Computed values

formula	symmetry	method	theoretical band gap [eV]	experimental value
Pa2NiSi3	Pmm2	HSE06	0.00	-
LiNbO3	Pna21	DD-r²SCANH with spin-orbit coupling	5.28	LiNbO3 (trigonal, R3c): band gap 4.2 eV (single crystal)